Simulation summary

formula	space group	method	remark	result
Co₄Ni₄As₃P	No. 107	DFT-HSE06	-	unit cell volume 280.5 Å³; number of formula units Z 2; volume per atom 11.69 Å³
KLiO	P63/mmc	B3LYP	-	conventional cell volume 84.00 Å³; number of atoms in the cell 6; volume per atom 14.00 Å³
manganochromite (manganese chromite)	-	DFT-PBEsol	not the ground state	unit cell volume (56 atoms) 592.6 Å³
CsCuThSe₃	No. 63	DFT-r2SCAN	-	cell volume 745.7 Å³; number of formula units Z 4